DFT results

With r²SCAN, we obtain for La<sub>3</sub>AsO<sub>6</sub> in Cmc2<sub>1</sub>, orthorhombic a net magnetic moment of 0.00 μB per atom.
With r²SCAN, we obtain for Pu<sub>2</sub>Ir<sub>5</sub>B<sub>4</sub> in Fmmm, orthorhombic a net magnetic moment of 0.96 μB per atom.
With r²SCAN+U+rVV10, we obtain for Tl4VBr7 in C2/m a net magnetic moment of 0.00 μB per atom.
With HSE06, we obtain for NiGeTeO<sub>6</sub> in P-31c, trigonal a net magnetic moment of 0.00 μB per atom.
Calculations on Fe<sub>4</sub>Co<sub>2</sub>GeSi in P-4m2, tetragonal with r²SCAN yield a net magnetic moment of 1.40 μB per atom.
Calculations on FeNi<sub>5</sub>Pt<sub>2</sub> in Pbam, orthorhombic with r²SCAN yield a net magnetic moment of 0.98 μB per atom.
Calculations on C<sub>10</sub>H<sub>5</sub>F<sub>5</sub>Fe in P2<sub>1</sub>/m, monoclinic with r²SCAN+rVV10 yield a net magnetic moment of 0.00 μB per atom.
Calculations on AgV<sub>2</sub>F<sub>12</sub> in P-1, triclinic with r²SCAN+rVV10 yield a net magnetic moment of 0.07 μB per atom.
Calculations on KTlWF<sub>6</sub> in P-31c, trigonal with r²SCAN+U yield a net magnetic moment of 0.22 μB per atom.
With PBEsol, we obtain for MoFe<sub>2</sub>B<sub>4</sub> in Immm, orthorhombic a net magnetic moment of 0.20 μB per atom.
Calculations on Sc5Si2S2 in Cmce with r²SCAN yield a net magnetic moment of 0.21 μB per atom.
Calculations on Li<sub>2</sub>MnSiS<sub>4</sub> in I-4, tetragonal with r²SCAN yield a net magnetic moment of 0.00 μB per atom.
With r²SCAN, we obtain for Na<sub>3</sub>AlF<sub>7</sub> in P-1, triclinic a net magnetic moment of 0.09 μB per atom.
With HSE06, we obtain for FePdCu<sub>2</sub> in P4mm, tetragonal (+2% uniaxial strain along [100]) a net magnetic moment of 0.86 μB per atom.
With r²SCAN, we obtain for Pt2Tl3 in R-3c a net magnetic moment of 0.00 μB per atom.
Calculations on Lu<sub>2</sub>MgSnO<sub>6</sub> in P2<sub>1</sub>/c, monoclinic with r²SCAN yield a net magnetic moment of 0.00 μB per atom.
With r²SCAN, we obtain for V3NiPt4 in Pmmm a net magnetic moment of 0.00 μB per atom.
With HSE06+D3, we obtain for BeHgTe2 in I-42d, no. 122 a net magnetic moment of 0.00 μB per atom.
With r²SCAN, we obtain for MnCoNi2Ge2 in Pmma a net magnetic moment of 0.00 μB per atom.
Calculations on AlCrTaO<sub>6</sub> in P4<sub>2</sub>nm, tetragonal with r²SCAN+U yield a net magnetic moment of 0.22 μB per atom.
Calculations on PdS<sub>2</sub>Cl<sub>6</sub> in P-1, triclinic with rev-vdW-DF2 yield a net magnetic moment of 0.00 μB per atom.
With r²SCAN, we obtain for MgZn<sub>2</sub>Se<sub>3</sub> in Cc, monoclinic a net magnetic moment of 0.00 μB per atom.
With LDA, we obtain for Ti<sub>3</sub>Cu<sub>4</sub> in I4/mmm, tetragonal (-1.2% biaxial strain in the (001) plane) a net magnetic moment of 0.03 μB per atom.
Calculations on Fe<sub>2</sub>WCSn in P4/mmm, tetragonal (+2% biaxial strain in the (001) plane) with HISS yield a net magnetic moment of 0.84 μB per atom.